Formula	Space group	System	Theory	Single-grain lattice thermal conductivity κl (a axis, 100 nm grain) [W/(m K)]	κL along b in a single 100 nm grain [W/(m K)]	Lattice thermal conductivity along the c axis within a single 100 nm grain [W/(m K)]
BiVO(PO4)	P-1	for T = 600 K	r²SCAN+U	1.9	2.2	2.1
BaZnOTe	P63mc	at 300 K	r²SCAN+rVV10	2.8	2.8	1.4